compound	symmetry	system	measured	method	remark	result
Zn2Se4O9	C2	-	-	r2SCAN+rVV10	-	formation energy -1.0 eV per atom
Ce3Te4	I-43d	-	formation enthalpy = -1140 kJ/mol, or -1.69 eV/atom (calorimetry)	r²SCAN	-	formation energy -1.8 eV per atom
KSrCeSbO6	R3	-	-	LAK	-	theoretical excess of the least direct gap over the band gap in LAK 0.00 eV
Heusler SnPd2Lu	-	-	-	GGA-PBEsol	without LO-TO splitting	highest zone-center phonon frequency 137 cm⁻¹
AlGaGd	Pnma	-	-	r²SCAN	-	density 6.76 g/cm³; energy above competing phases 17 meV/atom; cohesive energy 4.12 eV/atom; states at Fermi level 0.37 per eV per atom
SnZnO3	R32	-	-	PBE+D3	-	hole mass (harmonic mean over directions) 1.796 m_e
Ga3AlP4	P-4m2	-	-	GGA-PBEsol	-	density 3.703 g/cm³; mean distance to the nearest neighbour 2.357 Å; lattice constant a 3.851 Å; lattice constant c 10.89 Å; mean distance from the Ga site to its 4 nearest neighbours 2.357 Å
InBi2SbTe6	Pm	freestanding sheet, layer count 1	-	PBE+D3(BJ)	-	cleavage energy 0.5 J/m²